Simulation summary

Within r²SCAN+rVV10, PrLuO3 (praseodymium lutetium oxide) [#62] is found to have a DOS effective mass of electrons mde of 3.74 mₑ, a m*_DOS,h of 3.10 mₑ, a smallest splitting between the lowest and next conduction bands near the conduction band minimum of 0.00 eV, a m*e along the lightest axis of 1.19 mₑ, an electron effective mass in the heaviest direction of 3.36 mₑ and an absolute CBM offset between spin channels of 0.00 eV. Within a calculation of effective masses (r²SCAN on HSE06's structure, without spin-orbit coupling), Ca2PN3 [#64] is found to have a DOS effective mass of electrons mde of 0.68 mₑ, a m*_DOS,h of 2.49 mₑ, an average effective mass of holes of 0.88 mₑ, a smallest splitting between the lowest and next conduction bands near the conduction band minimum of 0.07 eV, a m*e along the lightest axis of 0.42 mₑ and an electron effective mass in the heaviest direction of 1.11 mₑ.